DFT results

Calculations on Ta3SiTe6 (space group Pnma) with r²SCAN+rVV10 yield a shear modulus μ of 26.8 GPa, an elastic modulus (E) of 65.9 GPa, a Poisson's coefficient ν of 0.23, a mass density of 8.52 g/cm3, an inverse volume compressibility of 33.6 GPa and a universal anisotropy of 3.6.
Calculations on monoclinic CaMg₁₁Al (space group No. 12) with r2SCAN yield a shear modulus μ of 26.8 GPa, an elastic modulus (E) of 65.4 GPa, a Poisson's coefficient ν of 0.22, a mass density of 1.81 g/cm3, an inverse volume compressibility of 39.2 GPa and a universal anisotropy of 0.14.